First-principles data

We ran r²SCAN on ordered FeGa0.25Al0.75 in Pmmm, orthorhombic and found that its energy above hull is 0.0 meV/atom, its cohesive energy is 4.26 eV/atom, its states at Fermi level is 0.22 per eV per atom, its unenhanced Sommerfeld coefficient is 1.04 mJ/(mol K²) and its density is 6.08 g/cm³.

When GaNb2Ti in Ama2, orthorhombic is calculated with a learned potential, harmonic, on a structure that the potential relaxed and DFT didn't, the ratio of the lowest phonon gap's upper edge to its lower (1 if there is no gap) by a learned potential is 1, the zero-point energy by a learned potential is 28.5 meV per atom and the vibrational entropy at 298 K by a learned potential is 139.2 J/(mol K).

We ran r²SCAN on genthelvite (Be3Zn4Si3O12S) and found that its isochoric heat capacity (50 K) is 44 J/(mol K), its isochoric heat capacity (100 K) is 136 J/(mol K), its isochoric heat capacity (200 K) is 274 J/(mol K), its isochoric heat capacity (298 K) is 368 J/(mol K), its isochoric heat capacity (600 K) is 499 J/(mol K) and its isochoric heat capacity (1000 K) is 543 J/(mol K).

When SnBa5Cl5 in C2/m, monoclinic is calculated with r²SCAN+rVV10, the energy above hull is 123 meV/atom, the cohesive energy is 4.08 eV/atom, the states at Fermi level is 0.29 per eV per atom, the unenhanced Sommerfeld coefficient is 7.6 mJ/(mol K²), the density is 3.95 g/cm³ and the formation energy with spin-orbit coupling is -2.158 eV/atom.

When VNb11B23H in P1, triclinic (element: H) is calculated with r²SCAN, harmonic, the ratio of the lowest phonon gap's upper edge to its lower (1 if there is no gap) by r2SCAN is 1.62, the zero-point energy by r2SCAN is 92.0 meV per atom, the vibrational entropy at 298 K by r2SCAN is 454 J/(mol K), the mean frequency of H's vibrations by r2SCAN is 1095 cm⁻¹, the mean force constant of H by r2SCAN is 76 N/m and the root-mean-square displacement of H along one axis at 0 K by r2SCAN is 0.1298 Å.

We ran PBEsol+DMFT on PtRu3Hf8 in P4/mmm, tetragonal and found that its electronic heat capacity coefficient γ is 27.30 mJ/(mol K²).

When Al2CaTe4 in I422, tetragonal is calculated with PET-OMAD-S (machine-learned potential), the entropy at 298.15 K is 284.48 J/(mol K).

We ran r²SCAN on KAs4O6(N3) in P6/mmm and found that its isochoric heat capacity (50 K) is 78 J/(mol K), its isochoric heat capacity (100 K) is 146 J/(mol K), its isochoric heat capacity (200 K) is 217 J/(mol K), its isochoric heat capacity (298 K) is 259 J/(mol K), its isochoric heat capacity (600 K) is 314 J/(mol K) and its isochoric heat capacity (1000 K) is 333 J/(mol K).

We ran r²SCAN on Cu2P3O9 in Cmcm, orthorhombic and found that its energy above hull is 60 meV/atom, its cohesive energy is 4.95 eV/atom, its states at Fermi level is 0.32 per eV per atom, its unenhanced Sommerfeld coefficient is 10.5 mJ/(mol K²) and its density is 3.50 g/cm³.

When Mn2CrVSe6 in R3 is calculated with r²SCAN, the isochoric heat capacity (50 K) is 75 J/(mol K), the isochoric heat capacity (100 K) is 165 J/(mol K), the isochoric heat capacity (200 K) is 222 J/(mol K), the isochoric heat capacity (298 K) is 237 J/(mol K), the isochoric heat capacity (600 K) is 246 J/(mol K) and the isochoric heat capacity (1000 K) is 248 J/(mol K).

We ran r²SCAN on Ga2Co3Y in P6/mmm, hexagonal and found that its vibrational entropy (50 K) is 15.6 J/(mol K), its vibrational entropy (100 K) is 61.2 J/(mol K), its vibrational entropy (200 K) is 141.0 J/(mol K), its vibrational entropy (298 K) is 195.6 J/(mol K), its vibrational entropy (600 K) is 297.0 J/(mol K) and its vibrational entropy (1000 K) is 372.6 J/(mol K).

We ran r²SCAN on Zn4AuPt3La2 in P-4m2, tetragonal and found that its energy above hull is 38 meV/atom, its cohesive energy is 4.22 eV/atom, its states at Fermi level is 0.51 per eV per atom, its unenhanced Sommerfeld coefficient is 12.1 mJ/(mol K²), its density is 11.21 g/cm³ and its formation energy with spin-orbit coupling is -0.788 eV/atom.